At the r²SCAN level, the 193Ir Mössbauer resonance in tetragonal Zr4IrGa [P4/mcc, tetragonal] shows an isomer shift against Ir metal (Ir) of 2.37 mm/s. According to r²SCAN, the 193Ir Mössbauer resonance in orthorhombic SrMg5Ir2 [Immm, orthorhombic] has an isomer shift against Ir metal (Ir) of 1.46 mm/s. According to r²SCAN, the 193Ir Mössbauer resonance in monoclinic IrV2Te6 [C2/m, monoclinic] has an isomer shift against Ir metal (Ir) of -0.84 mm/s. According to r²SCAN, the 193Ir Mössbauer resonance in tetragonal BaIr2Sn2 [I4/mmm, tetragonal] has an isomer shift against Ir metal (Ir) of -1.00 mm/s. At the r²SCAN level, the 193Ir Mössbauer resonance in tetragonal IrCuSn4 [I4/mcm, tetragonal] shows an isomer shift against Ir metal (Ir) of -0.91 mm/s. At the r²SCAN level, the 193Ir Mössbauer resonance in orthorhombic Y3IrPdAl2Sn2 [Amm2, orthorhombic] shows an isomer shift against Ir metal (Ir) of 1.10 mm/s. At the r²SCAN level, the 193Ir Mössbauer spectrum of Sr3CdIrO6 [R-3c] shows an isomer shift against Ir metal (Ir) of -0.85 mm/s. At the r²SCAN level, the 193Ir Mössbauer spectrum of InIr2O6 [P21/m] shows an isomer shift against Ir metal (Ir) of -0.44 mm/s. According to r²SCAN, the 193Ir Mössbauer spectrum of Eu4Ir [I41/amd] has an isomer shift against Ir metal (Ir) of 2.96 mm/s. According to r²SCAN, the 193Ir Mössbauer spectrum of LaYIr2P2O2 [P4mm] has an isomer shift against Ir metal (Ir) of -0.45 mm/s. According to r²SCAN, the 193Ir Mössbauer resonance in orthorhombic Y2Ir2Ag [Immm, orthorhombic] has an isomer shift against Ir metal (Ir) of 1.73 mm/s. According to r2SCAN+rVV10, the 193Ir Mössbauer resonance in rhombohedral Y8IrGe3Te4 [R-3m, rhombohedral] has an isomer shift against Ir metal (Ir) of 3.21 mm/s. According to r²SCAN, the 193Ir Mössbauer resonance in monoclinic Fe3IrPt6 [P2_1/m, monoclinic] has an isomer shift against Ir metal (Ir) of -0.30 mm/s. At the r²SCAN level, the 193Ir Mössbauer resonance in orthorhombic LaIrSn2 [Cmcm, orthorhombic] shows an isomer shift against Ir metal (Ir) of -0.37 mm/s. According to r²SCAN, the 193Ir Mössbauer resonance in tetragonal CaIrZn3 [P4/nmm, tetragonal] has an isomer shift against Ir metal (Ir) of 0.55 mm/s. According to r²SCAN, the 193Ir Mössbauer resonance in orthorhombic La2Mg4RuIr [Amm2, orthorhombic] has an isomer shift against Ir metal (Ir) of 1.75 mm/s.